r²SCAN predicts that ReAu3AlSi (P21/m) has an E_f of -0.27 eV/atom.